DFT results

SevenNet-0+D3(BJ) (machine-learned potential) gives K3Ag3Sb2 (R-3m) a C44 of 6.70 GPa, a Voigt-Reuss-Hill Poisson ratio ν_VRH of 0.334, a speed of sound (longitudinal, polycrystalline) of 2.673 km/s, a v_t (polycrystal) of 1.335 km/s and a θ_D from elastic constants of 144.3 K. PET-MAD-S 1.6 (machine-learned potential) predicts that Pb3MgSe4 (No. 166) has a C44 of 35.47 GPa, a Voigt-Reuss-Hill Poisson ratio ν_VRH of 0.296, a speed of sound (longitudinal, polycrystalline) of 3.379 km/s, a v_t (polycrystal) of 1.818 km/s and a θ_D from elastic constants of 200.9 K. HSE gives Co2PtNi (No. 139) a C44 of -34.73 GPa and a largest on-site spin moment of 2.302 μB. MACE-MPA-0 (machine-learned potential) gives ordered In0.4Al0.6P (No. 166) a C44 of 49.83 GPa, a Voigt-Reuss-Hill Poisson ratio ν_VRH of 0.297, a speed of sound (longitudinal, polycrystalline) of 6.141 km/s, a v_t (polycrystal) of 3.300 km/s and a θ_D from elastic constants of 417.8 K. MACE-MPA-0 (machine-learned potential) gives Ru6Co4CuNi (P3m1) (1 + 1 superlattice) a C44 of 90.12 GPa, a Voigt-Reuss-Hill Poisson ratio ν_VRH of 0.283, a speed of sound (longitudinal, polycrystalline) of 6.044 km/s, a v_t (polycrystal) of 3.325 km/s and a θ_D from elastic constants of 472.3 K. PET-OMat-S (machine-learned potential) predicts that Li2TlGaTe4 (No. 82) has a C44 of 15.67 GPa, a Voigt-Reuss-Hill Poisson ratio ν_VRH of 0.298, a speed of sound (longitudinal, polycrystalline) of 2.797 km/s, a v_t (polycrystal) of 1.500 km/s and a θ_D from elastic constants of 155.3 K. MACE-MPA-0 (machine-learned potential) gives Zr4CuAg (No. 123) a C44 of 60.60 GPa, a Voigt-Reuss-Hill Poisson ratio ν_VRH of 0.337, a speed of sound (longitudinal, polycrystalline) of 4.634 km/s, a v_t (polycrystal) of 2.300 km/s and a θ_D from elastic constants of 280.6 K. r²SCAN gives Cd3HgS2Te2 (No. 160) (remark: doubtful: differences from other cells or methods may come from unequal k-meshes, smearings or other settings) a C44 of 12.15 GPa. MACE-MPA-0 (machine-learned potential) gives Co3Mn2Pd2Ni (P-4m2) a C44 of 91.78 GPa, a Voigt-Reuss-Hill Poisson ratio ν_VRH of 0.293, a speed of sound (longitudinal, polycrystalline) of 5.117 km/s, a v_t (polycrystal) of 2.771 km/s and a θ_D from elastic constants of 393.4 K. PET-OMat-S (machine-learned potential) gives Ca2LaAl9 (No. 166) a C44 of 35.16 GPa, a Voigt-Reuss-Hill Poisson ratio ν_VRH of 0.249, a speed of sound (longitudinal, polycrystalline) of 6.159 km/s, a v_t (polycrystal) of 3.562 km/s and a θ_D from elastic constants of 428.8 K. MACE-MPA-0 (machine-learned potential) gives Ag2Zn5Al (No. 139) a C44 of 14.31 GPa, a Voigt-Reuss-Hill Poisson ratio ν_VRH of 0.396, a speed of sound (longitudinal, polycrystalline) of 3.533 km/s, a v_t (polycrystal) of 1.465 km/s and a θ_D from elastic constants of 197.5 K. HSE predicts that Fe4ZrSi3 (P4/mmm) has a C44 of 133.8 GPa, a Voigt-Reuss-Hill Poisson ratio ν_VRH of 0.246, a speed of sound (longitudinal, polycrystalline) of 7.936 km/s, a v_t (polycrystal) of 4.605 km/s and a θ_D from elastic constants of 677.7 K. PET-OMAD-S (machine-learned potential) gives La5Y3Sb8 (No. 166) a C44 of 40.39 GPa, a Voigt-Reuss-Hill Poisson ratio ν_VRH of 0.351, a speed of sound (longitudinal, polycrystalline) of 3.513 km/s, a v_t (polycrystal) of 1.681 km/s and a θ_D from elastic constants of 177.3 K. SevenNet-0 (machine-learned potential) predicts that BeZn4Se2Te3 (No. 160) has a C44 of 11.68 GPa, a Voigt-Reuss-Hill Poisson ratio ν_VRH of 0.362, a speed of sound (longitudinal, polycrystalline) of 3.610 km/s, a v_t (polycrystal) of 1.680 km/s and a θ_D from elastic constants of 190.8 K. Stillinger-Weber (force field) gives Cd2Zn2S3Se (R3m) a C44 of 36.96 GPa, a Voigt-Reuss-Hill Poisson ratio ν_VRH of 0.265, a speed of sound (longitudinal, polycrystalline) of 5.084 km/s, a v_t (polycrystal) of 2.875 km/s and a θ_D from elastic constants of 334.4 K. SevenNet-l3i5 (machine-learned potential) predicts that Ti4C2GeCd (No. 187) has a C44 of 48.84 GPa, a Voigt-Reuss-Hill Poisson ratio ν_VRH of 0.277, a speed of sound (longitudinal, polycrystalline) of 5.747 km/s, a v_t (polycrystal) of 3.192 km/s and a θ_D from elastic constants of 436.1 K. GGA-PBEsol gives ordered HgSe0.8Te0.2 (No. 160) a C44 of 12.15 GPa, a Voigt-Reuss-Hill Poisson ratio ν_VRH of 0.370, a speed of sound (longitudinal, polycrystalline) of 2.904 km/s, a v_t (polycrystal) of 1.319 km/s and a θ_D from elastic constants of 142.6 K. SevenNet-0 (machine-learned potential) gives CsNaCdS2 (No. 119) a C44 of 5.05 GPa, a Voigt-Reuss-Hill Poisson ratio ν_VRH of 0.308, a speed of sound (longitudinal, polycrystalline) of 2.959 km/s, a v_t (polycrystal) of 1.559 km/s and a θ_D from elastic constants of 168.7 K. MACE-MPA-0 (machine-learned potential) predicts that Zr2PdCu3Al2 (P3m1) has a C44 of 57.42 GPa, a Voigt-Reuss-Hill Poisson ratio ν_VRH of 0.305, a speed of sound (longitudinal, polycrystalline) of 5.499 km/s, a v_t (polycrystal) of 2.910 km/s and a θ_D from elastic constants of 383.5 K. SevenNet-l3i5 (machine-learned potential) gives CsRbK2Ca4As4 (I4mm) a C44 of 6.21 GPa, a Voigt-Reuss-Hill Poisson ratio ν_VRH of 0.289, a speed of sound (longitudinal, polycrystalline) of 3.157 km/s, a v_t (polycrystal) of 1.718 km/s and a θ_D from elastic constants of 173.8 K. PET-MAD-S 1.6 (machine-learned potential) predicts that LaCdPS (No. 166) (on the lattice of LaZnPS) has a C44 of 32.00 GPa, a Voigt-Reuss-Hill Poisson ratio ν_VRH of 0.342, a speed of sound (longitudinal, polycrystalline) of 4.431 km/s, a v_t (polycrystal) of 2.174 km/s and a θ_D from elastic constants of 253.9 K. PET-OMAD-S (machine-learned potential) gives LaPdGaSn (No. 160) a C44 of 43.26 GPa, a Voigt-Reuss-Hill Poisson ratio ν_VRH of 0.337, a speed of sound (longitudinal, polycrystalline) of 3.769 km/s, a v_t (polycrystal) of 1.870 km/s and a θ_D from elastic constants of 220.9 K. PET-OMat-S (machine-learned potential) gives NaLi2As (No. 160) a C44 of 7.23 GPa, a Voigt-Reuss-Hill Poisson ratio ν_VRH of 0.203, a speed of sound (longitudinal, polycrystalline) of 4.453 km/s, a v_t (polycrystal) of 2.717 km/s and a θ_D from elastic constants of 322.4 K. PET-OMat-S (machine-learned potential) predicts that Rh4NiIrAl6 (No. 139) has a C44 of 108.9 GPa, a Voigt-Reuss-Hill Poisson ratio ν_VRH of 0.322, a speed of sound (longitudinal, polycrystalline) of 5.827 km/s, a v_t (polycrystal) of 2.986 km/s and a θ_D from elastic constants of 419.6 K.